With r2SCAN meta-GGA, we obtain for Pt₂NiFe in P4/mmm, tetragonal a maximum local moment m_max of 3.48 μB, a spontaneous magnetization of 1.11 T and an abs(P(EF)) of 52 %.

Calculations on Tm4AuN3 in Cmcm with r2SCAN meta-GGA (remark: 4f moments left out; the magnetic order is undecided) yield a maximum local moment m_max of 0.02 μB, a spontaneous magnetization of 0.03 T and an abs(P(EF)) of 44 %.